DFT results

| Crystal | Space group | Functional | n(E ⊥ c) at 589 nm | Real part of the refractive index for E ∥ c at 589 nm |
|---|---|---|---|---|
| RbNaS | P4/nmm | r2SCAN+rVV10 shifted to the HSE06 gap | 1.91 | 1.94 |